First-principles data

| Crystal | Space group | Case | experimental value | Theory | Remark | Electron effective mass m* [mₑ] |
|---|---|---|---|---|---|---|
| SnGe₃Se₃Te | Pm, monoclinic | +2.4% biaxial strain in the (001) plane | - | rev-vdW-DF2 | - | 0.24 |
| RbAgZrSe₃ | P2₁/m, monoclinic | - | - | r2SCAN+rVV10 | - | 0.83 |
| NaInSeS | I2₁2₁2₁, orthorhombic | - | - | r2SCAN+rVV10 | - | 0.27 |
| Ti₃RuO₈ | Immm, orthorhombic | - | - | HSE06 | - | 1.00 |
| InGa₃AlP₅ | Imm2, orthorhombic | - | - | r2SCAN | - | 0.32 |
| InS | Pnnm, orthorhombic | - | electron mass = 0.4 m_e (orthorhombic) | r2SCAN | - | 0.36 |
| SrLu2O4 | Fd-3m | - | - | r2SCAN | - | 0.42 |
| alpha-Li₂Te₂O₅ | - | - | - | r2SCAN+rVV10 | - | 3.40 |
| CsNdS₂ | R3̄m, rhombohedral | - | - | r2SCAN+rVV10 | - | 0.51 |
| NaLi₂LaSb₂ | P3̄m1, trigonal | - | - | PBEsol | doubtful: the gap is so narrow that the bands may be inverted | 0.34 |
| RbK2NaI4 | P2/m | - | - | PBEsol | - | 0.31 |
| CsTa(PO₄)₂ | C2/m, monoclinic | - | - | r2SCAN | - | 1.50 |